BaAgNiAl5 (C2/m) was studied in PBEsol, where its DOS near EF (about ±0.4 eV) equals 0.324 states/eV per atom and its E − E(Imm2 ordering) equals -9.043 meV atom⁻¹.
Within PBEsol, Li2CrOF5 (Cm) is found to have a frequency of the lowest Γ-point optical mode (negative values denote imaginary frequencies) of 96.79 1/cm.
Within r2SCAN, Ba5In5Sn (P-6m2) is found to have a cell volume per atom of 36.4 Å³ per atom.
orthorhombic IrWNb6 (Amm2) was studied in r2SCAN, where its distance between the nearest niobium and tungsten atoms equals 2.79 Å, its distance between the nearest niobium and iridium atoms equals 2.80 Å and its shortest Nb–Nb distance equals 2.80 Å.